* Rb3Mn2GeBr9 in P-3m1: r²SCAN+U+rVV10 germanium 4p occupation number per atom 1.6, bromine 4p occupation number per atom 5.6, mean energy of the filled bromine 4p states measured from the valence band edge -2.19 eV
* Cs₂SeCl₆ in Fm3̄m: r²SCAN+rVV10 cesium 5p occupation number per atom 6.0, mean energy of the filled cesium 5p states measured from the valence band edge -5.97 eV, selenium 4p occupation number per atom 3.0, chlorine 3p occupation number per atom 5.4, mean energy of the filled chlorine 3p states measured from the valence band edge -1.47 eV
* LaMoO₄F in C2/m: DFT (r2SCAN) fluorine 2p occupation number per atom 5.5, mean energy of the filled fluorine 2p states measured from the valence band edge -1.76 eV, oxygen 2p occupation number per atom 4.7, mean energy of the filled oxygen 2p states measured from the valence band edge -1.64 eV
* Sr₂PdZrO₆ in P2₁/c: DFT (r2SCAN) palladium 4d occupation number per atom 7.8, mean energy of the filled palladium 4d states measured from the valence band edge -3.74 eV, zirconium 4d occupation number per atom 1.9, mean energy of the filled zirconium 4d states measured from the valence band edge -3.26 eV, oxygen 2p occupation number per atom 5.0, mean energy of the filled oxygen 2p states measured from the valence band edge -2.29 eV